crystal	symmetry	theory	volume of the conventional unit cell [Å³]	number of formula units Z
monoclinic MgPb2SnSe4	P2/m	DFT-HSE06	213.3	1